Simulation summary

r2SCAN+rVV10 gives MoO3 (100) covered by Pd (001) a metal–substrate distance of 1.80 angstrom.
r2SCAN+rVV10 gives La-ended La2SiO5 (010) covered by Pt (111) a metal–substrate distance of 2.34 angstrom.
r2SCAN+rVV10 predicts that α-cristobalite-structured SiO2 (001) covered by Re (0001) (remark: the interface didn't stay intact) has a metal–substrate distance of 1.27 angstrom.
r2SCAN+rVV10 gives NbSi2 (0001) covered by CuPd (110) a metal–substrate distance of 2.06 angstrom.
r2SCAN+rVV10 gives Al(111) on Al2O3(01−12) (corundum structure) a metal–substrate distance of 2.00 angstrom.
r2SCAN+rVV10 predicts that SrO-ended SrTiO3 (001) covered by Pb (001) has a metal–substrate distance of 2.85 angstrom.
r2SCAN+rVV10 predicts that Sr-ended SrZrO3 (101) covered by Cd (0001) has a metal–substrate distance of 2.83 angstrom.
r2SCAN+rVV10 gives MoN (0001) covered by Ir (111) a metal–substrate distance of 1.49 angstrom.
r2SCAN+rVV10 predicts that Li2SiO3 (100) covered by CuZn (110) has a metal–substrate distance of 2.37 angstrom.
r2SCAN+rVV10 gives Pt(111) on C(001) (diamond structure) a metal–substrate distance of 1.93 angstrom.
r2SCAN+rVV10 predicts that Pd(001) on TiO2-ended SrTiO3(001) (cubic perovskite structure) has a metal–substrate distance of 2.15 angstrom.
r2SCAN+rVV10 gives TiO2-ended BaTiO3 (001) covered by Bi (0001) a metal–substrate distance of 2.62 angstrom.